DFT results

compound; space group; case; functional; result
SrGa2S4; Cccm; holes; HSE06+SOC; "absolute Seebeck coefficient S(T = 300 K) at doping level N = 1e+18 cm⁻³ 625 μV K⁻¹; absolute Seebeck coefficient S(T = 300 K) at doping level N = 1e+19 cm⁻³ 427 μV K⁻¹; absolute Seebeck coefficient S(T = 300 K) at doping level N = 1e+20 cm⁻³ 235 μV K⁻¹; absolute Seebeck coefficient S(T = 300 K) at doping level N = 1e+21 cm⁻³ 70 μV K⁻¹"
ordered Ga0.75Al0.25Sb; P-43m; hole carriers; HSE06+SOC; "absolute Seebeck coefficient S(T = 300 K) at doping level N = 1e+18 cm⁻³ 396 μV K⁻¹; absolute Seebeck coefficient S(T = 300 K) at doping level N = 1e+19 cm⁻³ 207 μV K⁻¹; absolute Seebeck coefficient S(T = 300 K) at doping level N = 1e+20 cm⁻³ 70 μV K⁻¹"
Ba2BiSbO6; Fm-3m; electrons; HSE06+SOC; "absolute Seebeck coefficient S(T = 300 K) at doping level N = 1e+18 cm⁻³ -481 μV K⁻¹; absolute Seebeck coefficient S(T = 300 K) at doping level N = 1e+19 cm⁻³ -286 μV K⁻¹; absolute Seebeck coefficient S(T = 300 K) at doping level N = 1e+20 cm⁻³ -117 μV K⁻¹; absolute Seebeck coefficient S(T = 300 K) at doping level N = 1e+21 cm⁻³ -35 μV K⁻¹"
double perovskite Ba2DyNbO6; -; n-type carriers; r2SCAN+SOC; "absolute Seebeck coefficient S(T = 300 K) at doping level N = 1e+18 cm⁻³ -667 μV K⁻¹; absolute Seebeck coefficient S(T = 300 K) at doping level N = 1e+19 cm⁻³ -469 μV K⁻¹; absolute Seebeck coefficient S(T = 300 K) at doping level N = 1e+20 cm⁻³ -274 μV K⁻¹; absolute Seebeck coefficient S(T = 300 K) at doping level N = 1e+21 cm⁻³ -91 μV K⁻¹"